Task: estimate the DFT-PBE result for Sn2CO6 in C222.
Answer: unit cell volume 301.2 Å³ and number of atoms in the cell 18

Q: What does DFT-r2SCAN give for PbCdOCl2 in P2_1/m?
A: The unit cell volume (10 atoms) is 247.2 Å³.

Q: What does SevenNet-l3i5+D3(BJ) (machine-learned potential) give for ordered Zr0.5Ti0.5O2 in C2/m?
A: The unit cell volume is 317.5 Å³ and the number of atoms in the cell is 24.

Q: What does r²SCAN+D4 give for AgI in P63/mmc?
A: The unit cell volume is 115.4 Å³, the number of atoms in the cell is 4 and the volume per atom is 28.85 Å³.

Task: estimate the DFT-r2SCAN result for Sr2La4Sn3O2 in I4/mmm.
Answer: unit cell volume (22 atoms) 662.3 Å³ and volume per atom 30.10 Å³

Task: estimate the r²SCAN+U result for AlVO4 (aluminum vanadate) in P-1.
Answer: unit cell volume (Z = 6) 424.8 Å³ and volume per atom 11.80 Å³

Q: What does DFT (LDA) give for Sc2Ge2Se5 in P-3m1?
A: The unit cell volume is 198.8 Å³, the number of atoms in the cell is 9 and the volume per atom is 22.09 Å³.

Task: estimate the r²SCAN+rVV10 result for Li2GeBr4 in Fdd2.
Answer: unit cell volume 1398 Å³ and number of atoms in the cell 56

Task: estimate the r²SCAN+U result for LiMo3O(PO4)3 in P2_1/m.
Answer: unit cell volume (40 atoms) 524.4 Å³ and volume per atom 13.11 Å³

Q: What does DFT-r2SCAN give for NaLiTe in Pnma?
A: The unit cell volume is 294.0 Å³ and the number of formula units Z is 4.

Task: estimate the DFT-PBEsol result for Mg3Hg2O5 in C2/m.
Answer: unit cell volume 227.7 Å³ and number of formula units Z 2

Q: What does DFT (LDA) give for CaCuB in P-6m2?
A: The unit cell volume is 45.45 Å³ and the number of atoms in the cell is 3.

Task: estimate the r²SCAN+rVV10 result for MoSb4 in P4/mcc.
Answer: unit cell volume 257.5 Å³ and number of atoms in the cell 10

Q: What does DFT-PBEsol give for In2Ga2AlSb5 in Imm2?
A: The unit cell volume is 619.9 Å³, the number of atoms in the cell is 20 and the volume per atom is 30.99 Å³.

Q: What does CHGNet 0.3.0 (machine-learned potential) give for rhombohedral lanthanum ferrite in R-3c?
A: The unit cell volume (hexagonal axes, 30 atoms) is 375.0 Å³.

Q: What does DFT-r2SCAN give for CoRh2PtAl4 in R-3m?
A: The unit cell volume (hexagonal axes) is 316.3 Å³ and the number of atoms in the cell is 24.

Q: What does r²SCAN+rVV10 give for 4H-AlN in P63mc?
A: The unit cell volume (Z = 4) is 83.12 Å³.

Q: What does DFT-r2SCAN give for VFe2Rh in P4/mmm?
A: The unit cell volume (4 atoms) is 51.28 Å³.

Task: estimate the r²SCAN+rVV10 result for MgMnFeS3 in Pnma.
Answer: unit cell volume 418.8 Å³ and number of formula units Z 4

Task: estimate the DFT-r2SCAN result for SrZrO3 (strontium zirconate) in Imma.
Answer: unit cell volume (Z = 4) 278.4 Å³ and volume per atom 13.92 Å³

Task: estimate the r²SCAN+rVV10 result for MgRu2Se5 in C2/m.
Answer: unit cell volume (32 atoms) 617.6 Å³ and volume per atom 19.30 Å³

Task: estimate the DFT-r2SCAN result for Mg2AlTaN4 in Pc.
Answer: unit cell volume 198.2 Å³ and number of atoms in the cell 16

Task: estimate the DFT-r2SCAN result for LiPdAl2 in Fm-3m.
Answer: unit cell volume 222.9 Å³, number of formula units Z 4 and volume per atom 13.93 Å³

Task: estimate the MACE-MPA-0 (machine-learned potential) result for Heusler Co2FeSi.
Answer: unit cell volume 177.0 Å³ and number of atoms in the cell 16

Q: What does DFT-r2SCAN give for MgZn2HgSe4 in Fmm2?
A: The unit cell volume (32 atoms) is 805.0 Å³.

Task: estimate the DFT-PBEsol result for Gd2Au2In in P4/mbm.
Answer: unit cell volume 232.5 Å³ and number of formula units Z 2

Task: estimate the DFT-r2SCAN result for Co2GaGe2 in P-3m1.
Answer: unit cell volume 67.15 Å³ and number of atoms in the cell 5

Q: What does r²SCAN+U give for Rb3LaNp2O9 in P-3m1?
A: The unit cell volume (15 atoms) is 251.5 Å³.

Task: estimate the DFT-r2SCAN result for TcIr3PtBe3 in I4/mmm.
Answer: unit cell volume 375.4 Å³ and number of atoms in the cell 32

Task: estimate the GFN1-xTB (tight binding) result for zinc-blende SiGe in F-43m.
Answer: unit cell volume (8 atoms) 185.1 Å³ and volume per atom 23.14 Å³

Q: What does PET-OMAD-S (machine-learned potential) give for Li2SiO3 (lithium metasilicate) in Cmc2_1?
A: The unit cell volume is 235.5 Å³ and the number of formula units Z is 4.

Q: What does DFT-r2SCAN give for RaScF5 in Cmcm?
A: The unit cell volume (Z = 4) is 400.4 Å³.